Computed values

Task: estimate the r2SCAN result for HfNi$_{9}$Ga$_{2}$ (P4/mmm, No. 123).
Answer: atomic volume 11.6 Å3/atom

Task: estimate the r2SCAN result for ScInSe$_{2}$O$_{8}$ (P$\bar{3}$m1, No. 164).
Answer: atomic volume 17.1 Å3/atom